{"compound": "half-Heusler SnPdTi", "space_group": "F-43m, No. 216", "method": "r²SCAN", "remark": "signs depend on the cell's orientation", "electro-optic coefficient r41 [pm/V]": -1.09}
{"compound": "SnAu₂SrSe₄", "space_group": "I222, No. 23", "method": "r2SCAN and r2SCAN+rVV10", "remark": "signs depend on the cell's orientation", "electro-optic coefficient r41 [pm/V]": 2.89, "electro-optic coefficient r52 [pm/V]": 1.56, "electro-optic coefficient r63 [pm/V]": 1.38}
{"compound": "SiO₂ (silicon(IV) oxide)", "space_group": "C222₁, No. 20", "method": "r²SCAN", "remark": "signs depend on the cell's orientation", "electro-optic coefficient r41 [pm/V]": 0.20, "electro-optic coefficient r63 [pm/V]": 0.18, "electro-optic coefficient r52 [pm/V]": 0.16}
{"compound": "AgErTe₂", "space_group": "P-42₁m, No. 113", "method": "r2SCAN and r2SCAN+rVV10", "remark": "signs depend on the cell's orientation", "electro-optic coefficient r41 [pm/V]": 1.16, "electro-optic coefficient r63 [pm/V]": 0.23}